Simulation summary

Compound, Functional, Closest atomic contact across the interface [Å], Interfacial dipole energy [eV]
cubic ScF₃(100) with a cubic HoAs(100) overlayer, r²SCAN+rVV10, 2.24, 0.07